r2SCAN+rVV10, harmonic, at constant volume run on sodium aluminate (NaAlO2) [I-42d] finished: harmonic heat capacity at 298 K by r2SCAN = 71.6 J/(mol K); vs experiment: NaAlO2 (Pna21): heat capacity = 73.3 J/(mol K) (298 K)
r2SCAN, harmonic, at constant volume run on ordered BeTe0.5Se0.5 [I-42d] finished: harmonic heat capacity at 298 K by r2SCAN = 40.6 J/(mol K)